## Pb₈Ru (space group P6̄2m, no. 189)
MACE-MPA-0 (machine-learned potential) results
enthalpy of formation: 0.11 eV atom⁻¹

## Ru₅CrSc₂B₂ (space group P4/mbm, no. 127)
r2SCAN results
remark: metallic, and in good metals electrons carry most of the heat
B/G: 2.15
longitudinal elastic wave velocity (v_l): 6.78 km s⁻¹
transverse wave speed c_T: 3.63 km s⁻¹
mean sound velocity v_m: 4.06 km s⁻¹
Debye temperature: 516 K
minimum lattice thermal conductivity κ_min: 1.4 W/(m K)

## Si₁₋ₓGeₓ (x = 0.5)/Si₁₋ₓSnₓ (x = 0.09375) heterojunction, strained to Ge (001)
HSE06 + spin-orbit coupling results
calculated E_g(Si₀.₅Ge₀.₅): 0.668 eV

## Ca2CuO3 (space group Immm), at 300 K
r2SCAN results
median mean free path of heat carriers: 19 nm
median v_g (heat carriers): 3.8 km s⁻¹
median lifetime of heat-carrying phonons: 4.7 ps

## KRbSiSe₃ (space group C2/m, no. 12)
HSE06 results
calculated band-gap energy: 2.88 eV

## LaNiIrSnP (space group P4/nmm)
r2SCAN results
Fermi-level DOS including spin-orbit effects: 0.38 per eV per atom

## NdNaSe₂ (space group R3̄m, no. 166), free holes
HSE06 results
thermoelectric power (TEP) at room temperature with doping of 1e+18 per cubic centimetre: 614 μV K⁻¹
thermoelectric power (TEP) at room temperature with doping of 1e+19 per cubic centimetre: 416 μV K⁻¹
thermoelectric power (TEP) at room temperature with doping of 1e+20 per cubic centimetre: 222 μV K⁻¹
thermoelectric power (TEP) at room temperature with doping of 1e+21 per cubic centimetre: 70 μV K⁻¹

## orthorhombic CaSc₂O₄(100) covered by monoclinic V₂O₅(001)
r2SCAN+rVV10 results
ideal work of separation: 0.47 J m-2
closest atomic contact across the interface: 2.31 angstrom
interface dipole: 2.38 eV